Calculated properties

With r²SCAN, we obtain for CaMg15 [P-6m2] a cell volume of 379.7 Å³, a number of atoms in the cell of 16 and a volume per atom of 23.73 Å³.
Calculations on InAl2F9 [P4/mmm] with PET-MAD-S 1.6+D3(BJ) (machine-learned potential) yield a conventional cell volume (12 atoms) of 166.8 Å³.
With PBEsol, we obtain for cubic NaTaO3 [Pm-3m] a unit-cell volume of 61.41 Å³ and a number of atoms in the cell of 5.
With r²SCAN, we obtain for Cs2Pd3S4 [Fmmm] a unit cell volume of 972.7 Å³ and a number of formula units Z of 4.
Calculations on SbVSe4 [P2/m] with PBE+D3(BJ) yield a volume of the conventional unit cell of 134.7 Å³, a number of atoms in the cell of 6 and a volume per atom of 22.45 Å³.
Calculations on HfGeSe [P4/nmm] with PET-OMAD-S (machine-learned potential) yield a unit cell volume (6 atoms) of 109.9 Å³.
Calculations on Ca2Cu2Al [Immm] with r²SCAN yield a unit cell volume of 210.5 Å³ and a number of atoms in the cell of 10.
With r²SCAN, we obtain for WRe47 [P-62m] a unit-cell volume (48 atoms) of 707.5 Å³ and a volume per atom of 14.74 Å³.
With PET-OMat-S (machine-learned potential), we obtain for PtNiGeSi [Pm] a volume of the unit cell (Z = 2) of 115.7 Å³.
Calculations on Cs2GeF4Br2 [I4/mmm] with HSE12s yield a conventional cell volume of 528.1 Å³ and a number of atoms in the cell of 18.
Calculations on PbTeO3 [I4mm] with rev-vdW-DF2 yield a unit-cell volume (Z = 2) of 191.2 Å³.
Calculations on V3SiGe5 [C2] with r²SCAN yield a cell volume (Z = 2) of 253.6 Å³.
Calculations on WC-type NbN [P-6m2] with LDA yield a conventional cell volume of 21.38 Å³ and a number of atoms in the cell of 2.
With CHGNet 0.3.0 (machine-learned potential), we obtain for tetragonal MoO2 a unit cell volume of 73.21 Å³, a number of atoms in the cell of 6 and a volume per atom of 12.20 Å³.
Calculations on Au6In2Bi3Sb [Pm] with PBEsol yield a unit cell volume of 284.4 Å³, a number of formula units Z of 1 and a volume per atom of 23.70 Å³.
With HSE06, we obtain for Pb4SnS5 [R-3m] a cell volume (hexagonal axes, 30 atoms) of 783.5 Å³.
Calculations on Cd4Tl3 [R-3m] with r²SCAN yield a cell volume (hexagonal axes) of 550.8 Å³, a number of atoms in the cell of 21 and a volume per atom of 26.23 Å³.
Calculations on ordered Al0.6Ga0.4Sb0.4As0.6 [Cm] with HSE06 yield a volume of the unit cell of 504.9 Å³, a number of atoms in the cell of 20 and a volume per atom of 25.25 Å³.
With PET-OMat-S (machine-learned potential), we obtain for Ta5Nb4Pt [P4/mmm] a unit cell volume (10 atoms) of 179.9 Å³ and a volume per atom of 17.99 Å³.
Calculations on PbCd2SnS4 [Pmmm] with mBEEF yield a unit cell volume (8 atoms) of 185.0 Å³.
Calculations on TlBiS3 [Pnma] with r2SCAN+rVV10 yield a cell volume V (Z = 4) of 508.0 Å³.
Calculations on Rb2MgO2 [P42/mbc] with HSE06 yield a unit cell volume (20 atoms) of 536.0 Å³.
With PBEsol, we obtain for SrLaO4 [Cm] a unit-cell volume (Z = 2) of 189.0 Å³.
Calculations on Ba2GaN [Pnma] with r2SCAN+rVV10 yield a unit cell volume (Z = 4) of 453.9 Å³.